When O$_6$Pb$_3$Ti (Cmc2$_1$) is calculated with DFT (r2SCAN), the computed electronic band gap E$_g$ in the nonpolar reference state is 1.09 eV.

When CaB4S7 (Pmn21) is calculated with DFT (r2SCAN), the computed electronic band gap E$_g$ in the nonpolar reference state is 1.93 eV.